{"formula": "austinite (calcium zinc arsenate hydroxide)", "case": "holes", "xc": "HSE06 with spin–orbit coupling", "Seebeck coefficient at 300 K (doping 1e+18 per cm³) [μV/K]": 700, "Seebeck coefficient at 300 K (doping 1e+19 per cm³) [μV/K]": 502, "Seebeck coefficient at 300 K (doping 1e+20 per cm³) [μV/K]": 305, "Seebeck coefficient at 300 K (doping 1e+21 per cm³) [μV/K]": 114}
{"formula": "triclinic Ba4Si2Te5Se3", "sg": "P1, no. 1", "case": "holes", "xc": "r²SCAN with spin–orbit coupling", "Seebeck coefficient at 300 K (doping 1e+18 per cm³) [μV/K]": 452, "Seebeck coefficient at 300 K (doping 1e+19 per cm³) [μV/K]": 260, "Seebeck coefficient at 300 K (doping 1e+20 per cm³) [μV/K]": 110, "Seebeck coefficient at 300 K (doping 1e+21 per cm³) [μV/K]": 21}